Computed values

La<sub>3</sub>Zn<sub>4</sub>Ge<sub>4</sub> (Immm)
functional: DFT-r2SCAN
permittivity at 633 nm (ε1): 7.5
permittivity at 633 nm (ε2): 20

BaLaMg<sub>2</sub>Ru (P4/mmm)
functional: DFT-r2SCAN
permittivity at 633 nm (ε1): 2.2
permittivity at 633 nm (ε2): 12

Mg<sub>5</sub>Ga (Cmmm)
functional: DFT-r2SCAN
permittivity at 633 nm (ε1): -32
permittivity at 633 nm (ε2): 16

Ti<sub>2</sub>Pd<sub>9</sub>Au (P4/mmm)
functional: DFT-r2SCAN
permittivity at 633 nm (ε1): -4.2
permittivity at 633 nm (ε2): 39

Ti2V2Ga3 (Cmmm)
functional: DFT-r2SCAN
permittivity at 633 nm (ε1): 2.3
permittivity at 633 nm (ε2): 24

RbScAu2Sb2 (P-3m1)
functional: r2SCAN+rVV10
permittivity at 633 nm (ε1): 15
permittivity at 633 nm (ε2): 18

cerium tetraboride (CeB<sub>4</sub>) (P4/mbm)
functional: DFT-r2SCAN
permittivity at 633 nm (ε1): 16
permittivity at 633 nm (ε2): 20

Pd9Al2Bi (P4/mmm)
functional: DFT-r2SCAN
permittivity at 633 nm (ε1): -5.5
permittivity at 633 nm (ε2): 32